DFT-r2SCAN predicts that Ba₂ReO₅ [Pnma, No. 62] has a mean spins with what they induce (Re) of 0.70 μB.